Calculations on trigonal In8SeS5Cl6 [P31m] with r2SCAN+rVV10 yield a magnetic moment of 0.00 μB/formula unit.
With DFT-r2SCAN, we obtain for orthorhombic RbGeVO4 [Pna2_1] (remark: another spin order may be lower) a total spin moment of 2.00 μB per formula unit.
Calculations on FeB-type manganese monoboride with DFT (LDA) yield a magnetic moment per formula unit of 1.82 μB.
With DFT-r2SCAN, we obtain for hexagonal yttrium heptatantalate [P-6c2] a magnetic moment of 0.00 μB/formula unit.
Calculations on cubic Pt2TiLi [Fm-3m] with DFT-PBEsol yield a magnetic moment of 0.00 μB/formula unit.
With DFT-r2SCAN, we obtain for cubic RhCuCs2I6 [Fm-3m] a magnetic moment per formula unit of 0.00 μB.
With DFT-r2SCAN, we obtain for SrAuAs [P63/mmc] a total magnetic moment of 0.00 μB/formula unit.
With DFT-r2SCAN, we obtain for orthorhombic Co6Rh3Pd [Amm2] (remark: another spin order may be lower) a total spin moment of 14.04 μB/formula unit.